First-principles data

Task: estimate the r2SCAN+rVV10 result for wurtzite magnesium telluride.
Answer: net moment 0.00 μB/formula unit

Q: What does r2SCAN give for Ti6Ru7Be (R-3)?
A: The net moment is 0.00 μB/formula unit.

Task: estimate the r2SCAN+rVV10 result for Rb₂EuI₄ (Pbam).
Answer: net moment 7.0 μB/formula unit

Task: estimate the r2SCAN result for AgIrF₆ (R3̄).
Answer: net moment 2.0 μB/formula unit

Q: What does r2SCAN give for CoTi₂S₄ (Fd3̄m)?
A: The net moment is 1.00 μB/formula unit.

Q: What does PBEsol+SOC give for ScFe₂In (Fm3̄m) (remark: another spin order may be lower)?
A: The net moment is 3.23 μB/formula unit.

Q: What does r2SCAN give for HfNiGe (Pnma)?
A: The net moment is 0.00 μB/formula unit.

Task: estimate the r2SCAN+rVV10 result for Cu₂FeAlO₄ (P3̄m1) (remark: other calculations of this phase find no net moment).
Answer: net moment 5.00 μB/formula unit

Task: estimate the SOGGA result for FeMgSe (P3̄m1) (remark: another spin order may be lower).
Answer: net moment 2.32 μB/formula unit

Q: What does r2SCAN give for TmNiGe (Pnma) (remark: 4f moments left out)?
A: The net moment is 0.00 μB/formula unit.

Task: estimate the PBE result for LaMgSb (I4/mmm).
Answer: net moment 0.00 μB/formula unit

Task: estimate the r2SCAN result for Rh2Ni12CuAg (Cmmm) (remark: another spin order may be lower).
Answer: net moment 10.41 μB/formula unit